{"compound": "SrMnO2I", "space_group": "No. 63", "method": "r²SCAN+U", "remark": "without scattering by spins", "a-axis lattice thermal conductivity κ_lat at 300 K (r2SCAN+U, phonon BTE) [W/m·K]": 3.13, "lattice thermal conductivity along the b axis at 300 K (BTE, r2SCAN+U) [W/m·K]": 1.19, "r²SCAN+U Boltzmann transport lattice thermal conductivity κ_lat along [001] at 300 K [W/m·K]": 7.84, "maximum directional κL at 300 K from the r2SCAN+U phonon Boltzmann transport equation [W/m·K]": 7.84, "directionally averaged isotopically pure lattice thermal conductivity κ_lat at 300 K from the Boltzmann transport equation with r²SCAN+U [W/m·K]": 4.06}